Calculated properties

Zn2Sn2As3N in C2 by r2SCAN => cell volume (Z = 2) 346.7 Å³
Sn₂ZnO₃ in C2/m by SevenNet-l3i5 (machine-learned potential) => cell volume 433.0 Å³, number of formula units Z 4, volume per atom 18.04 Å³